PET-MAD-S 1.6 (machine-learned potential) predicts that Nb6AlSiC4 in P-6m2 has a cell volume V of 159.6 Å³ and a number of formula units Z of 1. DFT-PBEsol gives Al3PAs2 in Cc a volume of the conventional unit cell of 530.6 Å³ and a number of formula units Z of 4. PET-OMAD-S (machine-learned potential) gives BaSrAlTaO6 in F-43m a unit cell volume of 486.4 Å³ and a number of atoms in the cell of 40. LAK predicts that HfAuAl in F-43m has a cell volume V (Z = 4) of 248.7 Å³ and a volume per atom of 20.73 Å³. Stillinger-Weber (force field) predicts that Cd5S3Se2 in R3m has a unit-cell volume (hexagonal axes) of 778.4 Å³ and a number of formula units Z of 3. DFT-r2SCAN predicts that TcRuB4 in Pmmn has a unit-cell volume (Z = 2) of 106.7 Å³. DFT-PBE gives NiMn2S4 in Fd-3m a cell volume V of 886.7 Å³ and a number of atoms in the cell of 56. r²SCAN+rVV10 predicts that Pt2TiSiS6 in Cmcm has a volume of the conventional unit cell (Z = 4) of 760.4 Å³ and a volume per atom of 19.01 Å³. DFT-r2SCAN predicts that Mo2Co21B6 in Fm-3m has a unit cell volume (116 atoms) of 1128 Å³. DFT-r2SCAN predicts that YZrPd6 in Fm-3m has a conventional cell volume (Z = 4) of 527.7 Å³ and a volume per atom of 16.49 Å³. PET-OMat-S+D3(BJ) (machine-learned potential) gives H2AlI5 in P1 a unit-cell volume (8 atoms) of 269.5 Å³. DFT (LDA) predicts that B2NP in P3m1 has a unit-cell volume (4 atoms) of 34.33 Å³.